Computed values

r2SCAN+rVV10 predicts that trigonal ThSnI6 [No. 163] has a frequency of the highest phonon mode of 162 cm-1, an average phonon wavenumber of 71 cm-1, a Θ_D from the first moment of the phonon DOS of 137 K, a largest gap in the vibrational density of states (VDOS) of 0 cm-1, a zero-point energy of 13.3 meV per atom and a constant-volume specific heat capacity at 298 K of 0.177 J g⁻¹ K⁻¹.
Experimentally, Bi2Te3 (R-3m) has a Debye temperature of 155 K (calorimetric, near 0 K, from T^3 law). r2SCAN+rVV10 predicts that trigonal dibismuth tritelluride [No. 164] has a frequency of the highest phonon mode of 148 cm-1, an average phonon wavenumber of 81 cm-1, a Θ_D from the first moment of the phonon DOS of 156 K, a largest gap in the vibrational density of states (VDOS) of 0 cm-1, a zero-point energy of 15.1 meV per atom and a constant-volume specific heat capacity at 298 K of 0.153 J g⁻¹ K⁻¹.
r²SCAN gives hexagonal potassium metaplumbate [No. 193] a frequency of the highest phonon mode of 482 cm-1, an average phonon wavenumber of 245 cm-1, a Θ_D from the first moment of the phonon DOS of 469 K, a largest gap in the vibrational density of states (VDOS) of 33 cm-1, a zero-point energy of 45.5 meV per atom and a constant-volume specific heat capacity at 298 K of 0.392 J g⁻¹ K⁻¹.
r²SCAN predicts that A15 V3Al has a frequency of the highest phonon mode of 360 cm-1, an average phonon wavenumber of 221 cm-1, a Θ_D from the first moment of the phonon DOS of 424 K, a largest gap in the vibrational density of states (VDOS) of 50 cm-1, a zero-point energy of 41.1 meV per atom and a constant-volume specific heat capacity at 298 K of 0.501 J g⁻¹ K⁻¹.
r2SCAN+U predicts that tetragonal GeMoO4 [No. 109] has a frequency of the highest phonon mode of 800 cm-1, an average phonon wavenumber of 409 cm-1, a Θ_D from the first moment of the phonon DOS of 784 K, a largest gap in the vibrational density of states (VDOS) of 21 cm-1, a zero-point energy of 76.0 meV per atom and a constant-volume specific heat capacity at 298 K of 0.462 J g⁻¹ K⁻¹.
r2SCAN+U predicts that monoclinic Ca2CrSbO6 [No. 11] has a frequency of the highest phonon mode of 766 cm-1, an average phonon wavenumber of 360 cm-1, a Θ_D from the first moment of the phonon DOS of 691 K, a largest gap in the vibrational density of states (VDOS) of 30 cm-1, a zero-point energy of 67.0 meV per atom and a constant-volume specific heat capacity at 298 K of 0.547 J g⁻¹ K⁻¹.
r²SCAN gives Y3Cu3Sb4 [I-43d] a frequency of the highest phonon mode of 207 cm-1, an average phonon wavenumber of 133 cm-1, a Θ_D from the first moment of the phonon DOS of 255 K, a largest gap in the vibrational density of states (VDOS) of 0 cm-1, a zero-point energy of 24.8 meV per atom and a constant-volume specific heat capacity at 298 K of 0.254 J g⁻¹ K⁻¹.
r²SCAN gives monoclinic K2VO2(PO4) [No. 14] a frequency of the highest phonon mode of 1211 cm-1, a highest long-wavelength LO phonon frequency ω_LO of 1211 cm-1, an average phonon wavenumber of 408 cm-1, a Θ_D from the first moment of the phonon DOS of 783 K, a largest gap in the vibrational density of states (VDOS) of 232 cm-1 and a zero-point energy of 75.9 meV per atom.
r²SCAN gives cubic yttrium tetrahydroborate [No. 226] a frequency of the highest phonon mode of 2444 cm-1, an average phonon wavenumber of 1127 cm-1, a Θ_D from the first moment of the phonon DOS of 2162 K, a largest gap in the vibrational density of states (VDOS) of 985 cm-1, a zero-point energy of 209.6 meV per atom and a constant-volume specific heat capacity at 298 K of 1.11 J g⁻¹ K⁻¹.
r²SCAN predicts that monoclinic K2TiHF7 [No. 11] has a frequency of the highest phonon mode of 3312 cm-1 and a highest long-wavelength LO phonon frequency ω_LO of 3304 cm-1.
r²SCAN predicts that triclinic AgOF [No. 2] has a frequency of the highest phonon mode of 1412 cm-1, an average phonon wavenumber of 211 cm-1, a Θ_D from the first moment of the phonon DOS of 404 K, a largest gap in the vibrational density of states (VDOS) of 1061 cm-1, a zero-point energy of 39.2 meV per atom and a constant-volume specific heat capacity at 298 K of 0.472 J g⁻¹ K⁻¹.
r2SCAN+U+rVV10 predicts that trigonal RbVBr3 [No. 165] (remark: has imaginary modes) has a frequency of the highest phonon mode of 260 cm-1 and a highest long-wavelength LO phonon frequency ω_LO of 258 cm-1.
r²SCAN predicts that rhombohedral LaCeN2 [No. 166] has a frequency of the highest phonon mode of 391 cm-1, an average phonon wavenumber of 202 cm-1, a Θ_D from the first moment of the phonon DOS of 388 K, a largest gap in the vibrational density of states (VDOS) of 6 cm-1, a zero-point energy of 37.6 meV per atom and a constant-volume specific heat capacity at 298 K of 0.297 J g⁻¹ K⁻¹.
r2SCAN+rVV10 predicts that AlSiAsS [P3m1] has a frequency of the highest phonon mode of 515 cm-1, a highest long-wavelength LO phonon frequency ω_LO of 515 cm-1, an average phonon wavenumber of 267 cm-1, a Θ_D from the first moment of the phonon DOS of 512 K, a largest gap in the vibrational density of states (VDOS) of 79 cm-1 and a zero-point energy of 49.7 meV per atom.